Simulation summary

Dy2Rh2Sn in P4/mbm
functional: DFT (PBE)
volume per atom: 21.2 A^3/atom

AuPd2AgSn2 in P-3m1
functional: DFT (PBEsol)
volume per atom: 17.6 A^3/atom